Simulation summary

| compound | symmetry | theory | result |
|---|---|---|---|
| ilmenite-type ZnGeO3 | R-3 | HSE06 | calculated energy gap 4.43 eV |
| MnTe6O13 | R-3, #148 | r²SCAN+U | O 2p electron count per atom (filled states) 5.0; occupied O 2p band centre relative to the VBM -3.61 eV |
| Rb2SmTmS4 | P2/m, #10 | r²SCAN+rVV10 | cell volume per atom 27.1 Å³/atom |
| Zr2O | P-3m1 | r2SCAN | abs(CQ) for O 0.940 MHz; frequency of the uppermost O NQR line 0.282 MHz |